First-principles data

At the PET-OMAD-S+D3(BJ) (machine-learned potential) level, InGa3Te3S (P3m1) (+1% biaxial strain in the (0001) plane) shows a strain energy of 1.520 meV atom⁻¹ and a mean in-plane stress (negative in compression) of 0.875 GPa.
According to GFN1-xTB (tight binding), SnPb2Si13 (P-42m) (-2.4% biaxial strain in the (001) plane) has a strain energy of 9.175 meV atom⁻¹ and a mean in-plane stress (negative in compression) of -2.484 GPa.
According to GGA-PBEsol, chalcostibite copper antimony disulfide (+3.6% uniaxial strain along [100], other dimensions held) has a strain energy of 8.614 meV atom⁻¹ and a uniaxial stress (tension positive) of 3.719 GPa.
According to MACE-MPA-0 (machine-learned potential), Sc6In2CN (P4/mmm, No. 123) (+0.75% shear strain between [110] and [001]) has a strain energy of 0.299 meV atom⁻¹ and a shearing stress of 0.694 GPa.
According to OFR2, rutile germanium dioxide (P42/mnm, No. 136) (-0.75% biaxial strain in the (110) plane) has a strain energy of 2.399 meV atom⁻¹ and a mean in-plane stress (negative in compression) of -5.011 GPa.
According to vdW-DF-cx, Ba2CuO2F (R-3m, No. 166) (-1% biaxial strain in the (0001) plane) has a strain energy of 0.882 meV atom⁻¹ and a mean in-plane stress (negative in compression) of -0.691 GPa.
At the PET-OMat-S (machine-learned potential) level, BiTiF6 (R-3, No. 148) (+0.75% uniaxial strain along [0001]) (remark: doubtful: it relaxed to a cell whose proportions differ from the given one's by over 8%) shows a strain energy of 0.051 meV atom⁻¹ and a uniaxial stress (tension positive) of 0.156 GPa.
At the PET-MAD-S 1.6 (machine-learned potential) level, ordered Sn0.5Ge0.4Si0.1 (Imm2, No. 44) (+1.5% shear strain between [001] and [100]) shows a strain energy of 0.558 meV atom⁻¹ and a shearing stress of 0.458 GPa.
At the GAM level, stannite Cu2HgGeS4 (+1% biaxial strain in the (110) plane, other dimensions held) shows a strain energy of 1.347 meV atom⁻¹ and a mean in-plane stress (negative in compression) of 1.190 GPa.
At the r²SCAN level, Mg3Cd3Se2Te4 (P3m1) (-0.5% biaxial strain in the (0001) plane) shows a strain energy of 0.361 meV atom⁻¹ and a mean in-plane stress (negative in compression) of -0.366 GPa.
According to GGA-PBEsol, calcium fluoroberyllate (I41/a, No. 88) (+5.4% shear strain between [110] and [001]) has a strain energy of 4.295 meV atom⁻¹ and a shearing stress of 2.354 GPa.
According to PET-OMat-S (machine-learned potential), Sn5S2Se2Te (R3m, No. 160) (+2.4% biaxial strain in the (10-10) plane, other dimensions held) has a strain energy of 7.021 meV atom⁻¹ and a mean in-plane stress (negative in compression) of 1.521 GPa.
At the PET-OMAD-S (machine-learned potential) level, B2 cesium bromide (-1.6% biaxial strain in the (110) plane) shows a strain energy of 1.987 meV atom⁻¹ and a mean in-plane stress (negative in compression) of -0.545 GPa.
At the PET-OMat-S (machine-learned potential) level, PtPd2Cu9 (P4/mmm, No. 123) (-2% uniaxial strain along [100]) shows a strain energy of 1.393 meV atom⁻¹ and a uniaxial stress (tension positive) of -1.675 GPa.
According to PET-OMAD-S+D3(BJ) (machine-learned potential), MgGeO3 (R3) (-2.4% biaxial strain in the (0001) plane) has a strain energy of 14.98 meV atom⁻¹ and a mean in-plane stress (negative in compression) of -10.79 GPa.
At the rev-vdW-DF2 level, HfSnS4 (P3m1) (+0.75% biaxial strain in the (0001) plane) shows a strain energy of 1.186 meV atom⁻¹ and a mean in-plane stress (negative in compression) of 1.118 GPa.